Crystal; Space group; Theory; Remark; Result
Sn2HfSiO8; No. 12; DFT (PBEsol); -; "lowest optical phonon at the zone centre (negative if imaginary) 62.90 cm⁻¹; mean electronic relative permittivity 4.398; mean linear thermal expansion coefficient at 300 K 2.895 10⁻⁶/K; mean Grüneisen parameter at 300 K 0.668; heat capacity at constant pressure at 300 K 217.1 J/(mol K); entropy at 298.15 K 203.5 J/(mol K)"
amorphous Fe41Co38P21; -; DFT (r2SCAN); a learned potential made the glass; "vibrational entropy at 300 K 3.38 k_B per atom; zero-point energy 40.5 meV/atom"